Computed values

According to r2SCAN+rVV10, monoclinic C$_{15}$H$_{18}$ClNO$_4$S in P2$_1$ has a unit cell volume of 792.0 Å³, a number of formula units Z of 2 and a volume per atom of 9.900 Å³.
At the DFT (PBEsol) level, SrTiO3 in P4mm shows a unit-cell volume (Z = 1) of 59.21 Å³.
According to HSE06 hybrid DFT, tetragonal Ti$_2$SrBa$_2$O$_7$ in I4/mmm has a unit cell volume of 330.0 Å³ and a number of formula units Z of 2.
At the r2SCAN+rVV10 level, hexagonal CaTe in P6$_3$/mmc shows a unit cell volume (Z = 2) of 129.2 Å³.